- CuGaAl2PN5 (P1): r2SCAN meta-GGA net spin moment 0.00 Bohr magnetons per atom
- SrCu2(TeO3)2Cl2 (P2_1): r2SCAN+U net spin moment 0.00 Bohr magnetons per atom
- Y2Co2In (Immm): r2SCAN meta-GGA net spin moment 0.39 Bohr magnetons per atom
- ZrMn12 (C2): r2SCAN meta-GGA net spin moment 0.00 Bohr magnetons per atom
- LaVI5O16 (P2_1/c): vdW-DF2 net spin moment 0.04 Bohr magnetons per atom
- half-Heusler titanium cobalt antimonide: r2SCAN+D3 net spin moment 0.00 Bohr magnetons per atom
- Ba3In (Pnma): r2SCAN meta-GGA net spin moment 0.25 Bohr magnetons per atom
- Ca2ZnGe3 (Fddd): r2SCAN meta-GGA net spin moment 0.00 Bohr magnetons per atom
- Cs20BiAs3S16F8 (Cm): HSEsol net spin moment 0.00 Bohr magnetons per atom
- MgFeTe2 (P-3m1): r2SCAN meta-GGA net spin moment 0.00 Bohr magnetons per atom
- Y3In (Pm-3m): r2SCAN meta-GGA net spin moment 0.44 Bohr magnetons per atom
- LaCeY6Ag4 (I4/mmm): DFT-LDA net spin moment 0.00 Bohr magnetons per atom